BaCaMg17 [R3m] | r2SCAN meta-GGA | T_c assuming an effective Coulomb repulsion μ* of 0.10 0.11 K | T_c assuming an effective Coulomb repulsion μ* of 0.16 0.00 K
Ge1 Ta2 [I4/mcm] | PBEsol + spin-orbit coupling | T_c assuming an effective Coulomb repulsion μ* of 0.10 1.3 K | T_c assuming an effective Coulomb repulsion μ* of 0.16 0.33 K
NbP [P-6m2] | r2SCAN meta-GGA | T_c assuming an effective Coulomb repulsion μ* of 0.10 0.00 K | T_c assuming an effective Coulomb repulsion μ* of 0.16 0.00 K